Computed values

β-NaLiSO4 (space group P31c) by r²SCAN => largest shear thickness coupling k2 0.7 %, largest clamped film e31f 0.13 C/m², largest harvesting figure 0.3 GPa
MgCo2Mn2O8 (space group Imm2) by r²SCAN+U and HSE06 => largest shear thickness coupling k2 1.0 %, largest clamped film e31f 0.31 C/m², largest harvesting figure 0.93 GPa
NaGaSiO4 (space group #173) by r²SCAN => largest shear thickness coupling k2 2.1 %, largest clamped film e31f 0.19 C/m², largest harvesting figure 0.64 GPa
SrMnIrO6 (space group #149) by r²SCAN+U and HSE06 => largest shear thickness coupling k2 0.2 %, largest clamped film e31f 0.27 C/m², largest harvesting figure 0.46 GPa
Ag2HfF6 (space group #189) by r²SCAN => largest shear thickness coupling k2 8.3 %, largest clamped film e31f 0.53 C/m², largest harvesting figure 4.3 GPa
Ag3SbS4 (space group #121) by r²SCAN => largest shear thickness coupling k2 10.8 %, largest clamped film e31f 0.52 C/m², largest harvesting figure 2.7 GPa